First-principles data

fully quasi-harmonic phonons in HSE06 (with r2SCAN's k-mesh correction) gives zinc-blende AlAs (F-43m) a HSE06 fully quasi-harmonic mean linear CTE at 300 K of 4.1 ppm/°C. In the lab, AlAs (F-43m) shows a linear thermal expansion coefficient of 5.2 10⁻⁶/K (300 K).